PBE+U gives O9 P2 V1 Zn2 [No. 108] (remark: other calculations of this phase find no net moment) a magnetic moment of 0.99 μB/formula unit.
r2SCAN+U gives Li1 Mo1 O3 [No. 9] (remark: the magnetic order is undecided) a net magnetic moment of 0.00 μB per formula unit.
r2SCAN+rVV10 gives Ca6 Cd2 O1 [No. 12] (remark: the magnetic order is undecided) a magnetic moment of 0.76 μB per formula unit.
BEEF-vdW predicts that Mn2Ga2Se5 [P-3m1] (remark: not the ground state) has a net moment of 9.82 μB per formula unit.